Computed values

- hexagonal NbSi₂: vdW-DF2 energy of formation -0.1 eV per atom [experiment: formation enthalpy = -138.2 kJ/mol]
- SiNF (No. 31): r2SCAN+rVV10 and r2SCAN largest longitudinal e 0.25 C/m², largest longitudinal d 1.1 pC/N, largest shear d 2.9 pC/N, size of hydrostatic d 1.4 pC/N, largest longitudinal g 19.4 mV m/N, largest thickness coupling k2 0.4 %